DFT results

1. Cu$_{2}$GeTeS$_{2}$ [Cc, no. 9]: r2SCAN magnetic moment per formula unit 0.00 μB
2. Sr8RuPtO12 [R-3]: r2SCAN (remark: another spin order may be lower) total spin moment 2.00 μB per formula unit
3. Co$_{2}$F$_{5}$ [P$\bar{1}$, no. 2]: r2SCAN+U total magnetization per formula unit 1.00 Bohr magnetons
4. TlEr$_{3}$Te$_{2}$ [Immm, no. 71]: r2SCAN+rVV10 (remark: 4f moments left out) total spin moment 0.00 μB/formula unit
5. HoIn [Pm$\bar{3}$m, no. 221]: r2SCAN (remark: 4f moments left out) magnetic moment per formula unit 0.00 μB
6. MgV$_{2}$Pd$_{9}$ [P4/mmm, no. 123]: r2SCAN magnetic moment 0.00 μB per formula unit
7. cesium hexafluoroarsenate [R$\bar{3}$, no. 148]: HSE06 total magnetic moment 0.00 μB per formula unit
8. Sn$_{2}$(BF$_{4}$)F$_{3}$ [P2$_{1}$3, no. 198]: r2SCAN+rVV10 magnetic moment 0.00 μB/formula unit
9. magnesium fluoride [C2/m, no. 12]: r2SCAN+rVV10 magnetic moment per formula unit 0.00 μB
10. LuYAu$_{2}$Si$_{2}$ [P$\bar{6}$m2, no. 187]: r2SCAN total spin moment per formula unit 0.00 μB
11. FeRh$_{5}$Pt$_{4}$ [P4/mmm, no. 123]: r2SCAN total magnetic moment per formula unit 0.00 μB
12. RuTcI$_{6}$ [R3, no. 146]: r2SCAN+rVV10 net magnetic moment 0.00 μB per formula unit
13. ScCu$_{3}$As$_{2}$ [P$\bar{3}$m1, no. 164]: r2SCAN net magnetic moment 0.00 μB/formula unit
14. Mg(BF4)I [P42/ncm]: r2SCAN total spin moment per formula unit 0.00 μB
15. CsPt$_{3}$Ag$_{2}$ [P6/mmm, no. 191]: PBE magnetic moment 0.00 μB per formula unit
16. PdAu$_{2}$Cd [P4/mmm, no. 123]: r2SCAN total spin moment per formula unit 0.00 μB
17. Al$_{3}$AsO$_{6}$ [R3, no. 146]: r2SCAN+rVV10 magnetic moment 0.00 μB/formula unit
18. Au$_{2}$SbS$_{2}$ [C2/m, no. 12]: r2SCAN+rVV10 net moment per formula unit 0.00 μB
19. NbAgCo$_{4}$ [F$\bar{4}$3m, no. 216]: LDA (remark: doubtful) magnetic moment 2.35 μB/formula unit
20. Cu2TaS4 [I-42m]: r2SCAN+rVV10 (remark: the magnetic order is undecided) net moment 0.00 μB/formula unit
21. sodium tetratitanate [P$\bar{1}$, no. 2]: r2SCAN+rVV10 net moment per formula unit 0.00 μB
22. Zn$_{3}$MoN$_{4}$ [I$\bar{4}$2m, no. 121]: HSE06 magnetic moment 0.00 μB/formula unit
23. CrMn$_{2}$GaB$_{4}$ [Pmmm, no. 47]: PBEsol total magnetic moment 0.00 μB/formula unit
24. Li$_{4}$Be$_{4}$Sb$_{3}$As [I$\bar{4}$2m, no. 121]: r2SCAN total magnetization per formula unit 0.00 Bohr magnetons
25. CaV4O6 [P21/m]: r2SCAN+U magnetic moment 0.00 μB/formula unit
26. Cd$_{2}$NiGaO$_{5}$ [Ima2, no. 46]: PBE+U (remark: another spin order may be lower) magnetic moment per formula unit 1.00 μB
27. chalcopyrite ZnGeP2 [I-42d]: r2SCAN magnetic moment 0.00 μB/formula unit
28. La$_{2}$FeVO$_{6}$ [P2$_{1}$/c, no. 14]: r2SCAN+U (remark: the magnetic order is undecided) magnetic moment per formula unit 3.0 μB
29. Sr$_{4}$Al$_{2}$O$_{6}$(O$_{2}$) [P1, no. 1]: r2SCAN net magnetic moment 0.00 μB per formula unit
30. Be$_{8}$P$_{2}$Se$_{5}$ [P4$_{2}$/nmc, no. 137]: r2SCAN+rVV10 total spin moment 0.00 μB/formula unit
31. Y$_{2}$MnGa$_{3}$ [P6$_{3}$/mmc, no. 194]: r2SCAN magnetic moment 3.4 μB per formula unit
32. NpB$_{2}$Ge [R$\bar{3}$m, no. 166]: HSE06 (remark: another spin order may be lower) total magnetic moment 3.68 μB/formula unit